Q: What does r²SCAN give for CeHf$_{7}$O$_{16}$ (space group P$\bar{1}$)?
A: The rms displacement along one axis at 298 K (Ce) is 0.056 Å, the rms displacement along one axis at 298 K (Hf) is 0.054 Å and the rms displacement along one axis at 298 K (O) is 0.075 Å.

Task: estimate the r2SCAN+D4 result for Ba$_{2}$GaSe$_{4}$ (space group P2$_{1}$/c).
Answer: energy of formation -1.68 eV/atom

Task: estimate the SevenNet-0 (machine-learned potential) result for In5AlSb6 (space group R3).
Answer: volume 35.5 Å³/atom

Task: estimate the r²SCAN result for GdNi$_{3}$ (space group R$\bar{3}$m).
Answer: unscreened plasma energy of free electrons 2.78 eV, least unscreened plasma energy over polarisations 2.55 eV, lowest plasmon 11.03 eV, plasmonic quality −ε1/ε2 at 633 nm 0.23, sunlight absorbed by an opaque piece 37 % and daylight through a 10 nm film 20 %

Task: estimate the r²SCAN result for MnFe (space group Imma).
Answer: reflectance (450 nm) 54 %, reflectance (550 nm) 55 %, reflectance (633 nm) 61 % and reflectance (650 nm) 63 %

Task: estimate the r2SCAN+U+rVV10 result for TlSrFe$_{2}$Br$_{8}$ (space group P1).
Answer: energy above hull 85 meV/atom, density 4.30 g/cm³ and formation energy with spin-orbit coupling -1.104 eV/atom

Q: What does r2SCAN+U give for RbMnF$_{4}$·H$_{2}$O (space group C2/c)?
A: The energy above hull is 0.0 meV/atom and the density is 3.41 g/cm³.

Q: What does r2SCAN+rVV10 give for barium thioaluminate (space group P4/nbm)?
A: The isochoric specific heat at 298 K is 0.472 J/(g K).

Task: estimate the PBEsol result for Al$_{5}$PtNi$_{2}$ (space group I4/mmm) (using the Fe$_{5}$PtNi$_{2}$ cell parameters).
Answer: density of states within about 0.2 eV of the Fermi level 0.186 states/eV per atom

Task: estimate the r²SCAN result for Rb$_{3}$SrPb$_{2}$F$_{9}$ (space group P$\bar{3}$m1).
Answer: field gradient Vzz (Sr) -5.63 ×10²¹ V/m², field gradient's asymmetry (Sr) 0.00, quadrupole coupling size (Sr) 41.5 MHz, highest NQR line (Sr) 6.92 MHz, field gradient Vzz (Pb) 3.82 ×10²¹ V/m² and field gradient's asymmetry (Pb) 0.00

Q: What does r²SCAN give for Na$_{4}$OI$_{2}$ (space group I4/mmm) (at T = 300 K)?
A: The lattice thermal conductivity within one 100 nm grain (a) is 1.2 W/(m K), the lattice thermal conductivity within one 100 nm grain (b) is 1.2 W/(m K) and the lattice thermal conductivity within one 100 nm grain (c) is 0.61 W/(m K).

Q: What does an estimate of Ce³⁺'s light (r2SCAN+U ΔSCF and a learned potential's force constants) give for BaSi$_{2}$O$_{2}$N$_{2}$ (space group Pbcn)?
A: The estimated Stokes shift of Ce³⁺ is 0.16 eV and the estimated width of each of Ce³⁺'s two emission bands at 300 K is 163 meV.

Task: estimate the r²SCAN result for K2NiF4-type distrontium ruthenate.
Answer: interband ε2 (3 eV) 2.1 and interband ε2 (5 eV) 2.1

Task: estimate the r2SCAN+rVV10 result for PbNpO2(TeO3)2 (space group C2/m).
Answer: electron mass within layers 2.8 m_e, electron density of states mass 6.3 m_e, effective density of conduction states at 300 K 4e+20 per cm³, distance to the next conduction band of its spin 0.08 eV, hole density of states mass 29 m_e and effective density of valence states at 300 K 4e+21 per cm³

Q: What does r2SCAN+rVV10 give for C2/m Ni$_{3}$Sn$_{4}$(100) grown on Pmc2$_{1}$ AlInN$_{2}$(100) [wurtzite (11-20)]?
A: The shortest distance across is 1.85 Å and the interface dipole is 0.479 eV.

Task: estimate the r2SCAN+rVV10 result for BaOsO$_{4}$I (space group C2/m).
Answer: energy above hull 87 meV/atom, cohesive energy 5.00 eV/atom, density 5.45 g/cm³ and formation energy with spin-orbit coupling -1.616 eV/atom